Computed values

crystal  theory  remark  result
I-42d CdGeAs2(100) on F-43m BeSe(100)  r²SCAN+rVV10  -  interfacial work of separation 0.94 J/m2; minimum atom–atom distance between film and substrate 2.15 Å; interfacial dipole -1.14 eV
loellingite FeAs2(101)/tetragonal Pb2ZrTiO6(110) [perovskite (100)] interface  r²SCAN+rVV10  -  interfacial work of separation 1.23 J/m2; minimum atom–atom distance between film and substrate 1.90 Å; interfacial dipole 1.46 eV
orthorhombic ScAlN2(100) [wurtzite (11-20)]/hexagonal MoTe2(0001) interface  r²SCAN+rVV10  -  interfacial work of separation 0.52 J/m2; minimum atom–atom distance between film and substrate 3.10 Å; interfacial dipole -0.98 eV
cubic KCl(110)/proustite Ag3AsS3(11-20) interface  r²SCAN+rVV10  -  interfacial work of separation 0.479 J/m2; minimum atom–atom distance between film and substrate 2.54 Å; interfacial dipole -1.25 eV
trigonal Ni2In3(0001)/hexagonal Cr2AlC(0001) interface  r²SCAN+rVV10  -  interfacial work of separation 3.10 J/m2; minimum atom–atom distance between film and substrate 2.57 Å; contact potential difference -0.39 eV
orthorhombic Rb2S3(010)/hexagonal GaN(11-20) interface  r²SCAN+rVV10  -  interfacial work of separation 0.727 J/m2; minimum atom–atom distance between film and substrate 2.47 Å; interfacial dipole -2.83 eV
Ag(001) on AlF3(11−20) (rhombohedral trifluoride type)  r²SCAN+rVV10  this method failed a lab check: a work of adhesion's change between two substrates  interfacial work of separation 0.30 J/m2; metal–substrate work of adhesion Wa (not exceeding 2σ_metal) 0.30 J/m2; equilibrium wetting angle θeq 140 deg
NiAl(110) on C-ended WC(0001) (tungsten carbide structure)  r²SCAN+rVV10  -  interfacial work of separation 5.05 J/m2; metal–substrate work of adhesion Wa (not exceeding 2σ_metal) 4.00 J/m2; equilibrium wetting angle θeq 0 deg; interfacial separation 1.39 Å
cubic RbF(100)/palmierite-type Ba3V2O8(01-12) interface  r²SCAN+rVV10  -  interfacial work of separation 0.430 J/m2; minimum atom–atom distance between film and substrate 2.60 Å; interfacial dipole -0.871 eV
bcc Li(100)/bcc W(110) interface, lattice match 3  r²SCAN+rVV10  -  interfacial work of separation 2.39 J/m2; minimum atom–atom distance between film and substrate 2.74 Å; contact potential difference -1.89 eV
cubic BaTe(100)/tetragonal PtS(101) interface  r²SCAN+rVV10  -  interfacial work of separation 0.979 J/m2; minimum atom–atom distance between film and substrate 2.73 Å; interfacial dipole -1.83 eV
C15 YPt2(110)/pyrochlore Bi2Ru2O7(110) interface  r²SCAN+rVV10  -  interfacial work of separation 3.83 J/m2; minimum atom–atom distance between film and substrate 2.07 Å; contact potential difference -1.53 eV